Calculated properties

Crystal, Space group, Functional, Remark, Result
F₆GaNaNi, P312, r2SCAN+U, -, unit-cell volume (Z = 1) 111.2 Å³
Pt, Cmcm, MS2, -, unit cell volume (4 atoms) 60.05 Å³
La₃LuSe₆, Pnnm, r2SCAN+D4, -, unit cell volume 1086 Å³; number of formula units Z 4
O₆SnSrW, P312, HSE06, -, unit-cell volume 131.2 Å³; number of formula units Z 1
Ba₃CaMg, Cmcm, r2SCAN+SOC, -, unit cell volume (Z = 4) 1033 Å³
HfO₈Si₂Zr, P2, SevenNet-0 (machine-learned potential), -, unit-cell volume 138.4 Å³; number of formula units Z 1; volume per atom 11.54 Å³
NTi₂Zn, R3̄m, PBEsol, -, cell volume (hexagonal axes) 152.4 Å³; number of atoms in the cell 12
C₂SiW, Cm, r²SCAN, -, volume of the conventional unit cell (Z = 6) 279.0 Å³; volume per atom 11.62 Å³
BiSI, Pnma, r2SCAN+rVV10, -, unit cell volume (Z = 4) 410.2 Å³
Mo4W5, P-3m1, HISS+SOC, -, cell volume (Z = 1) 140.3 Å³
beta-FeLiO₄P, -, PBE, -, cell volume V (28 atoms) 287.8 Å³
Sr2Mg3Se5, C2/m, r2SCAN+rVV10, -, conventional cell volume (20 atoms) 485.4 Å³; volume per atom 24.27 Å³
Zr2Cu, I4/mcm, r²SCAN, -, cell volume (Z = 4) 228.0 Å³
Cu₅Pt, C2/m, PBEsol, -, volume of the conventional unit cell (Z = 2) 145.0 Å³
Sc3SnB, Pm-3m, PBEsol, -, unit cell volume 97.45 Å³; number of formula units Z 1
AlMoW₂, Ama2, PET-MAD-S 1.6 (machine-learned potential), -, unit-cell volume (Z = 4) 246.1 Å³
Ga₂Ru₄SnZn, P4/mmm, r2SCAN+rVV10, -, volume of the conventional unit cell 112.6 Å³; number of atoms in the cell 8
GaInN₄SnZn, Pm, SCAN+rVV10, -, cell volume V 107.2 Å³; number of atoms in the cell 8; volume per atom 13.40 Å³
Cl₃IInNaRb₂, Pm, r²SCAN, -, unit cell volume (Z = 1) 284.2 Å³; volume per atom 35.53 Å³
Cu₂F₉PbTl₃, C2, r2SCAN+U, -, cell volume 493.5 Å³; number of atoms in the cell 30; volume per atom 16.45 Å³
TaTi, P4/mmm, r2SCAN-L, -, unit-cell volume (2 atoms) 35.02 Å³
AuPb₂SbTe₅, P3m1, PBEsol, -, unit cell volume 267.4 Å³; number of formula units Z 1
As₂NiRuTi₂, I4̄2d, HSE06, -, unit cell volume 373.7 Å³; number of formula units Z 4
Au₂BaMgZn, I4̄m2, MACE-MPA-0 (machine-learned potential), -, unit-cell volume 245.8 Å³; number of atoms in the cell 10; volume per atom 24.58 Å³
AgSe₂Tl, P3m1, PBEsol, -, unit cell volume 114.0 Å³; number of formula units Z 1
AsClFeMn, Pmm2, rev-vdW-DF2, -, volume of the conventional unit cell 70.23 Å³; number of formula units Z 1
BiCaCu, P6₃mc, r²SCAN, doubtful: it relaxed to a cell whose proportions differ from the given one's by over 8%, unit cell volume 148.8 Å³; number of formula units Z 2
AcBr₇Sn₂, Cmc2₁, r2SCAN+rVV10, -, unit cell volume (Z = 4) 1263 Å³
F₄K₂MnO₃P, P2₁/c, r2SCAN+U, -, unit cell volume (Z = 4) 683.8 Å³
BaCa3Ge8, R32, PBEsol, -, volume of the conventional unit cell (hexagonal axes) 873.7 Å³; number of atoms in the cell 36; volume per atom 24.27 Å³
Au₃W, Pmmn, HSE06, -, unit cell volume (Z = 2) 134.3 Å³
In₄PdPtY₂, Amm2, r²SCAN, -, volume of the unit cell (16 atoms) 351.8 Å³